## CrO(OH) (space group R3m)
r2SCAN+U+rVV10 and HSE06 results
static permittivity: 9

## CaBeO2 (space group P212121)
HSE results
calculated least direct gap: 7.19 eV

## a-Ti64B30W6
r²SCAN results
remark: a learned potential made the glass
harmonic heat capacity (500 K): 0.514 J/(g K)
harmonic heat capacity (600 K): 0.526 J/(g K)

## Rb2AuSbS4 (space group Pbcm)
r2SCAN+rVV10 results
electron density of states mass: 0.74 m_e
effective density of conduction states at 300 K: 1.6e+19 per cm³
distance to the next conduction band: 0.00 eV
hole mass: 0.88 m_e
hole density of states mass: 2.4 m_e
effective density of valence states at 300 K: 9.6e+19 per cm³

## YGaCO (space group P63mc)
r²SCAN results
hole mass (harmonic mean over directions): 0.472 m_e

## Pd3Si (space group Pnma)
HSE06+D3 results
volume: 14 Å³ per atom

## PuSF (space group P4/nmm)
r²SCAN results
volume: 18 Å³ per atom

## Ti6InBi (space group Amm2), neutral vacancy on the Ti sublattice (site 4 of 4), relative to the pure elements, supercell of 32 atoms
HSE results
remark: doubtful: it includes the strain energy of another functional's geometry
defect formation energy: 1.3 eV

## 6R-CaGe2 (space group R-3m)
r²SCAN results
elastic constant (C11): 116 GPa
elastic constant (C12): 34.6 GPa
elastic constant (C13): 31.0 GPa
elastic constant (C33): 90.8 GPa
elastic constant (C44): 43.3 GPa
elastic constant (C14): 10.3 GPa

## Li2ZrS3 (001) surface (space group C2/m), against: Si
band alignment (HSE06, as a correction to r2SCAN+rVV10) results
remark: about 1.3 eV more on a face of like energy
barrier for holes from silicon by HSE06: -0.61 eV

## Hg2In2PaI6 (space group C2/m)
r2SCAN+rVV10 results
field gradient Vzz (In): 4.14 ×10²¹ V/m²
field gradient's asymmetry (In): 0.81
quadrupole coupling size (In): 77.3 MHz
highest NQR line (In): 12.2 MHz

## Tl2Mn2InS6 (space group C2/m)
r²SCAN results
net moment: 0.6 μB per atom